First-principles data

r2SCAN meta-GGA predicts that RePbO₄Cl (space group Pmn2₁, No. 31) has a calculated E_g (nonpolar reference) of 1.59 eV.
r2SCAN meta-GGA predicts that Ba2Si5N8 (space group Pmn21) has a calculated E_g (nonpolar reference) of 2.79 eV.